Computed values

DFT-PBE gives L12 Fe₃Ga a total spin moment of 6.97 μB per formula unit.
DFT-PBE predicts that WIr₃ [Pm-3m] has a total magnetic moment per formula unit of 0.00 μB.
DFT-r2SCAN gives SrBi₂NiSe₅ [P2₁/c] a magnetic moment per formula unit of 0.00 μB.
DFT-r2SCAN gives PdSe [P4₂/mbc] a magnetic moment of 0.00 μB per formula unit.
DFT-r2SCAN gives MnScInS₄ [Imma] a net magnetic moment of 0.00 μB/formula unit.
AM05 predicts that Y₂Co₄In₃ [P-3m1] (remark: another spin order may be lower) has a total magnetic moment of 3.03 μB/formula unit.
r2SCAN+rVV10 predicts that Cu₂Cd₂Zn₅GeS₁₀ [C2] has a magnetic moment of 0.00 μB per formula unit.
DFT-r2SCAN predicts that Co₂Al₃V₅O₂₀ [Cmcm] has a magnetic moment per formula unit of 0.00 μB.
r2SCAN+rVV10 gives C₂₀H₁₆Cu₂N₄O₂₁V₈ [P-1] a magnetic moment of 0.00 μB per formula unit.
DFT-r2SCAN gives Eu₂AgMg [Amm2] (remark: doubtful: it relaxed to a cell whose proportions differ from the given one's by over 8%; other calculations of this phase find no net moment) a total magnetic moment per formula unit of 15.29 μB.
DFT-r2SCAN predicts that Y₁₁Sc₂Ni₆ [Cm] has a net moment per formula unit of 2.33 μB.
r2SCAN+rVV10 gives Sc5GeTe4 [C2/m] a magnetic moment per formula unit of 0.00 μB.
r2SCAN+rVV10 predicts that Ra2Ca2Bi2S [I4/mmm] has a total magnetic moment of 0.00 μB/formula unit.
DFT-r2SCAN gives RbHf₇N₈ [R-3m] a total magnetic moment of 0.00 μB per formula unit.
DFT-r2SCAN predicts that CoIr₇ [Fm-3m] has a net magnetic moment of 3.47 μB per formula unit.
PBE+U gives GdZrF7 [P21] (remark: other calculations of this phase find no net moment) a total magnetic moment of 7.00 μB per formula unit.